Computed values

crystal & space group & theory & remark & result \\
\hline
Co$_8$W & I4/mmm, tetragonal & HSE06 hybrid DFT & doubtful & volume per atom 12.2 Å³/atom \\
NSc$_2$Sn & P6$_3$/mmc, hexagonal & DFT-LDA & - & density of states N(E) averaged over approximately E$_F$ ± 0.2 eV 0.311 states/eV per atom \\
Pm-3m PbTiO3(110) on P212121 Ag2GeO3(001) & - & r2SCAN+rVV10 & - & W$_{sep}$ 1.43 J/m²; shortest interatomic distance across the interface 2.02 angstrom; interface dipole barrier -1.20 eV \\
InY & Pnma, orthorhombic & r2SCAN meta-GGA & - & reflectance at 450 nm 51 %; reflectance at 550 nm 56 %; reflectance at 633 nm 58 %; reflectance at 650 nm 58 % \\